Computed values

BaSr3Zr4O12 [Pm] by r²SCAN (remark: signs depend on the cell's orientation) → SHG coefficient d$_{11}$ 0.51 pm/V, SHG coefficient d$_{33}$ -0.36 pm/V, SHG coefficient d$_{13}$ -0.16 pm/V, SHG coefficient d$_{32}$ -0.13 pm/V, SHG coefficient d$_{31}$ 0.09 pm/V, SHG coefficient d$_{12}$ -0.08 pm/V
Al2SnTe [I-42d] by r²SCAN (remark: signs depend on the cell's orientation) → SHG coefficient d$_{14}$ -104 pm/V
Na$_{2}$HPO$_{3}$·5H$_{2}$O [Pmn2$_{1}$] by r²SCAN (remark: signs depend on the cell's orientation) → SHG coefficient d$_{31}$ 0.21 pm/V, SHG coefficient d$_{32}$ -0.08 pm/V, SHG coefficient d$_{33}$ -0.02 pm/V
MoW$_{2}$Se$_{4}$S$_{2}$ [P3m1] by r²SCAN (remark: signs depend on the cell's orientation) → SHG coefficient d$_{22}$ -19.6 pm/V, SHG coefficient d$_{33}$ -4.24 pm/V, SHG coefficient d$_{31}$ 3.47 pm/V
rhombohedral CsGeBr3 [R3m] by r²SCAN (remark: signs depend on the cell's orientation) → SHG coefficient d$_{33}$ 27.7 pm/V, SHG coefficient d$_{31}$ 17.1 pm/V, SHG coefficient d$_{22}$ -7.74 pm/V
ZnIn2TeSe3 [P1] by r²SCAN (remark: signs depend on the cell's orientation) → SHG coefficient d$_{33}$ -4.40 pm/V, SHG coefficient d$_{23}$ -4.15 pm/V, SHG coefficient d$_{11}$ -1.82 pm/V, SHG coefficient d$_{12}$ 0.30 pm/V
CdC2H3PO3·H2O [Pmn21] by r²SCAN (remark: signs depend on the cell's orientation) → SHG coefficient d$_{33}$ -1.03 pm/V, SHG coefficient d$_{32}$ 0.32 pm/V, SHG coefficient d$_{31}$ 0.21 pm/V
alpha-BIBO by r²SCAN (remark: signs depend on the cell's orientation) → SHG coefficient d$_{14}$ -2.21 pm/V, SHG coefficient d$_{22}$ -2.18 pm/V, SHG coefficient d$_{16}$ -0.66 pm/V, SHG coefficient d$_{23}$ -0.34 pm/V